Crystal	Symmetry	Case	Functional	Result
Y2Ni3ZnGa4	P-4m2	neutral Zn-on-Ni antisite (4-fold site), 30-atom cell	PBEsol	average DOS within approximately ±0.4 eV of the Fermi level 0.573 states/eV per atom
TlBi7V8O32	P2	-	r²SCAN	calculated density 6.80 g/cm3; signed distance to the hull of all other phases (positive above) 17 meV per atom; cohesive energy E_c 5.11 eV atom⁻¹